Computed values

Within PET-OMat-S (machine-learned potential), orthorhombic Rb<sub>2</sub>LiBi in Cmcm, No. 63 is found to have a volume of the conventional unit cell (Z = 4) of 683.0 Å³. Ta4CN3 in P-6m2 was studied in PET-MAD-S 1.6 (machine-learned potential), where its volume of the conventional unit cell (8 atoms) equals 87.75 Å³. Within r²SCAN, Ta2GaB in P63/mmc is found to have a volume of the conventional unit cell of 118.7 Å³, a number of atoms in the cell of 8 and a volume per atom of 14.84 Å³. Within vdW-DF3-opt1, C5Cl2BrI2N in P21/c is found to have a volume of the conventional unit cell (44 atoms) of 927.7 Å³.